DFT results

RaTe (space group Pm-3m), (110) surface by band alignment in G0W0 (on r2SCAN's bands) (remark: about 0.4 eV less on a face of like energy) → surface G0W0 ionization potential 4.89 eV, E_vac − E_CBM (G0W0, most stable face) 2.55 eV